{"formula": "C8H8O3S", "sg": "P21/c", "xc": "r2SCAN+rVV10", "unit-cell volume [Å³]": 764.0, "number of formula units Z": 4}